Calculated properties

Cu₃NbTe₂S₂ (Cmm2) was studied in HSE06+D3, where its cell volume V equals 353.9 Å³ and its number of formula units Z equals 2.
Within DFT (r2SCAN), MgCdSi (Pm) is found to have a unit cell volume of 1656 Å³ and a number of formula units Z of 26.
Within SCAN, GaAlAsSb (R3m) is found to have a unit cell volume (hexagonal axes) of 307.5 Å³ and a number of formula units Z of 3.
CaZn₂P₂ (P3̄m1) was studied in PET-OMAD-S (machine-learned potential), where its cell volume equals 92.51 Å³, its number of atoms in the cell equals 5 and its volume per atom equals 18.50 Å³.
BC8 elemental silicon was studied in WC, where its volume of the conventional unit cell (16 atoms) equals 288.4 Å³.
Na6CS (P-6m2) was studied in DFT (PBEsol), where its unit cell volume (Z = 1) equals 168.7 Å³.
Within r2SCAN+rVV10, AgSn₂Te₃ (Immm) is found to have a unit cell volume of 343.3 Å³ and a number of atoms in the cell of 12.
Within N12, Cs₂AgNbSe₄ (Fddd) is found to have a volume of the unit cell (64 atoms) of 2298 Å³.
Within DFT (r2SCAN), YMg₂Al (F4̄3m) is found to have a conventional cell volume (Z = 4) of 356.5 Å³.
Li3TaSSe3 (R3m) was studied in DFT (PBEsol), where its unit cell volume (hexagonal axes) equals 700.5 Å³ and its number of atoms in the cell equals 24.
Within r2SCAN+rVV10, defect chalcopyrite zinc indium telluride is found to have a unit cell volume (Z = 2) of 467.7 Å³ and a volume per atom of 33.41 Å³.
BaSr₂S₃ (P3̄m1) was studied in r2SCAN+D3(BJ), where its volume of the conventional unit cell equals 173.4 Å³, its number of formula units Z equals 1 and its volume per atom equals 28.90 Å³.
MoZrTiN3 (I4mm) was studied in DFT (PBEsol), where its unit-cell volume equals 125.0 Å³ and its number of formula units Z equals 2.
Within DFT (r2SCAN), rhodochrosite (manganous carbonate) is found to have a unit cell volume (hexagonal axes, 30 atoms) of 307.2 Å³ and a volume per atom of 10.24 Å³.
Hf₂Au (I4/mmm) was studied in DFT (PBE), where its volume of the unit cell equals 123.9 Å³, its number of atoms in the cell equals 6 and its volume per atom equals 20.65 Å³.
Within DFT (PBEsol), Au₃InSb (P2/m) is found to have a cell volume (10 atoms) of 215.7 Å³.
PtIrBr₇ (C2/c) was studied in r2SCAN+rVV10, where its conventional cell volume equals 1959 Å³ and its number of atoms in the cell equals 72.
Within PET-OMat-S+D3(BJ) (machine-learned potential), LiLuTe2 (R-3m) is found to have a cell volume V (hexagonal axes, Z = 3) of 314.4 Å³.
Within PET-MAD-S 1.6 (machine-learned potential), CaAuCu₄ (F4̄3m) is found to have a cell volume V (Z = 4) of 355.4 Å³ and a volume per atom of 14.81 Å³.
Within PET-MAD-S 1.6 (machine-learned potential), Sb₄SeTe₅ (C2/m) is found to have a unit cell volume of 663.8 Å³ and a number of formula units Z of 2.
GaY₂H₉ (P3̄m1) was studied in PET-OMat-S (machine-learned potential), where its unit cell volume equals 189.1 Å³ and its number of formula units Z equals 1.
LuH₃O₃ (P6₃) was studied in DFT (PBE), where its cell volume V equals 119.5 Å³, its number of formula units Z equals 2 and its volume per atom equals 8.534 Å³.
Within PET-OMat-S (machine-learned potential), Ge₇Si₉ (P3m1) is found to have a unit cell volume of 348.0 Å³ and a number of formula units Z of 1.
MoTcB (Cmcm) was studied in DFT (r2SCAN), where its cell volume (12 atoms) equals 140.2 Å³ and its volume per atom equals 11.68 Å³.
Within DFT (r2SCAN), Hf₆MnZn₅ (Immm) is found to have a conventional cell volume of 415.4 Å³ and a number of atoms in the cell of 24.
KPS₂ (P3̄m1) was studied in PET-OMat-S+D3(BJ) (machine-learned potential), where its volume of the conventional unit cell (4 atoms) equals 83.54 Å³.
Within DFT (PBEsol), In3Ga2Al3N8 (Pm) is found to have a cell volume (16 atoms) of 199.0 Å³ and a volume per atom of 12.43 Å³.
KVNiAs2 (P4/nmm) was studied in DFT (r2SCAN), where its unit cell volume equals 213.7 Å³ and its number of formula units Z equals 2.
Within r2SCAN+rVV10, Li₂Tl₂Sn₇Se₉ (Imm2) is found to have a cell volume (40 atoms) of 1053 Å³.
TaRh (Pmma) was studied in DFT (PBEsol), where its volume of the unit cell equals 61.90 Å³ and its number of formula units Z equals 2.
Mn(N2H4)(SO4) (Pccn) was studied in DFT (r2SCAN), where its unit cell volume equals 455.0 Å³ and its number of atoms in the cell equals 48.
Tl2InTi15O12Te6 (P4/mmm) was studied in DFT (r2SCAN), where its volume of the conventional unit cell (Z = 1) equals 620.3 Å³.